* ordered W0.5Mo0.5S2 (space group P-6m2, No. 187), carriers: holes: full matrix elements in PBEsol, on HSE06's bands full-matrix-element hole mobility 840 cm2/V·s
* MgIn2SnO6 (space group R3), carriers: holes: full matrix elements in PBEsol, on HSE06's bands full-matrix-element hole mobility 6.2 cm2/V·s